Compound	Space group	Case	Method	Result
Heusler FeCo2Ge	-	under biaxial strain of +2% in the (001) plane	PBEsol+DMFT	largest lasting magnetic moment of any d shell in the paramagnetic regime 2.533 Bohr magnetons; max. d-shell μ_inst 2.731 Bohr magnetons
Hf2 N6 Ti3 V1	Pm	-	PBEsol+DMFT	largest lasting magnetic moment of any d shell in the paramagnetic regime 2.096 Bohr magnetons; max. d-shell μ_inst 2.512 Bohr magnetons
RuNi3Co2	P3m1	-	PBEsol+DMFT	largest lasting magnetic moment of any d shell in the paramagnetic regime 0.991 Bohr magnetons; max. d-shell μ_inst 1.702 Bohr magnetons; QP mass enhancement 2.217
L12 TiCo3	Pm-3m	W substituting for Ti, 1 in 8	PBEsol+DMFT	largest lasting magnetic moment of any d shell in the paramagnetic regime 0.289 Bohr magnetons; max. d-shell μ_inst 1.614 Bohr magnetons
B2 NiHf	Pm-3m	-	PBEsol+DMFT	largest lasting magnetic moment of any d shell in the paramagnetic regime 0.065 Bohr magnetons; max. d-shell μ_inst 1.054 Bohr magnetons; QP mass enhancement 1.152
C2 Hf1 Ti2	Immm	-	PBEsol+DMFT	largest lasting magnetic moment of any d shell in the paramagnetic regime 0.061 Bohr magnetons; max. d-shell μ_inst 1.504 Bohr magnetons; QP mass enhancement 1.094
A15 Nb3Pt	Pm-3n	-	PBEsol+DMFT	largest lasting magnetic moment of any d shell in the paramagnetic regime 0.138 Bohr magnetons; max. d-shell μ_inst 1.738 Bohr magnetons; QP mass enhancement 1.128
Al2 La1 O6 Ti1	P4/mmm	at the lattice parameters of LaYAl2O6	PBEsol+DMFT	largest lasting magnetic moment of any d shell in the paramagnetic regime 0.989 Bohr magnetons; max. d-shell μ_inst 1.268 Bohr magnetons
ZrMnTe4	P-3m1	on the lattice of TiMnTe4	PBEsol+DMFT	largest lasting magnetic moment of any d shell in the paramagnetic regime 3.066 Bohr magnetons; max. d-shell μ_inst 3.304 Bohr magnetons
Al5 Fe1 V2	Cmmm	at a pressure of 5 GPa	PBEsol+DMFT	largest lasting magnetic moment of any d shell in the paramagnetic regime 2.037 Bohr magnetons; max. d-shell μ_inst 2.414 Bohr magnetons
Fe4 P2 Sc1 (001)	P4_2/mnm	8.8 Å slab	PBEsol+DMFT	largest lasting magnetic moment of any d shell in the paramagnetic regime 1.798 Bohr magnetons; max. d-shell μ_inst 2.317 Bohr magnetons
Au1 Co2 S4	I4_1/amd	magnesium substitutional on cobalt, substitution level 1/8	PBEsol+DMFT	largest lasting magnetic moment of any d shell in the paramagnetic regime 0.154 Bohr magnetons; max. d-shell μ_inst 1.331 Bohr magnetons
Al1 Cr1 Se3	Cmc2_1	neutral interstitial chromium, 30-site supercell	PBEsol+DMFT	largest lasting magnetic moment of any d shell in the paramagnetic regime 4.598 Bohr magnetons; max. d-shell μ_inst 4.643 Bohr magnetons
Ni3 P2	P-4m2	uniaxially strained by +2% along [100]	PBEsol+DMFT	largest lasting magnetic moment of any d shell in the paramagnetic regime 0.069 Bohr magnetons; max. d-shell μ_inst 1.021 Bohr magnetons; QP mass enhancement 1.219
Nb2 O12 Sc5	C2/m	-	PBEsol+DMFT	largest lasting magnetic moment of any d shell in the paramagnetic regime 0.026 Bohr magnetons; max. d-shell μ_inst 1.412 Bohr magnetons; QP mass enhancement 1.100
C2 Hf3 Nb1 Si2	P-3m1	ordered, space group P-3m1, 17% unlike pairs	PBEsol+DMFT	largest lasting magnetic moment of any d shell in the paramagnetic regime 0.139 Bohr magnetons; max. d-shell μ_inst 1.697 Bohr magnetons; QP mass enhancement 1.035
Al3 Nb1 Ru4	P4/mmm	-	PBEsol+DMFT	largest lasting magnetic moment of any d shell in the paramagnetic regime 0.060 Bohr magnetons; max. d-shell μ_inst 1.653 Bohr magnetons; QP mass enhancement 1.141
Pd3Se4	Fd-3m	-	PBEsol+DMFT	largest lasting magnetic moment of any d shell in the paramagnetic regime 0.041 Bohr magnetons; max. d-shell μ_inst 0.963 Bohr magnetons; QP mass enhancement 1.060
Mo3 Ti4	Cm	at a pressure of 5 GPa	PBEsol+DMFT	largest lasting magnetic moment of any d shell in the paramagnetic regime 0.159 Bohr magnetons; max. d-shell μ_inst 1.751 Bohr magnetons; QP mass enhancement 1.153
Nb2 S4 Se2 W1	P3m1	-	PBEsol+DMFT	largest lasting magnetic moment of any d shell in the paramagnetic regime 0.239 Bohr magnetons; max. d-shell μ_inst 1.692 Bohr magnetons; QP mass enhancement 1.150
Co1 Ir2 Mo1	Amm2	-	PBEsol+DMFT	largest lasting magnetic moment of any d shell in the paramagnetic regime 0.392 Bohr magnetons; max. d-shell μ_inst 1.765 Bohr magnetons
CrIrPd6	P4/mmm	-	PBEsol+DMFT	largest lasting magnetic moment of any d shell in the paramagnetic regime 4.212 Bohr magnetons; max. d-shell μ_inst 4.318 Bohr magnetons
Fe3 Ti2 W1	P4/mmm	-	PBEsol+DMFT	largest lasting magnetic moment of any d shell in the paramagnetic regime 0.838 Bohr magnetons; max. d-shell μ_inst 1.876 Bohr magnetons; QP mass enhancement 2.020
V3Co7	C2/m	-	PBEsol+DMFT	largest lasting magnetic moment of any d shell in the paramagnetic regime 0.249 Bohr magnetons; max. d-shell μ_inst 1.855 Bohr magnetons; QP mass enhancement 1.476